Simulation summary

In$_{2}$SnBi (Pmmn) by r2SCAN+rVV10 -> abs. cross section per particle volume (small sphere in water, 400–700 nm) 6.2 μm²/μm³, abs. cross section per particle volume (small sphere in water, 700–1350 nm) 1.9 μm²/μm³
Sr$_{2}$Mg$_{7}$ (R$\bar{3}$m) by r2SCAN -> abs. cross section per particle volume (small sphere in water, 400–700 nm) 21 μm²/μm³, abs. cross section per particle volume (small sphere in water, 700–1350 nm) 3.9 μm²/μm³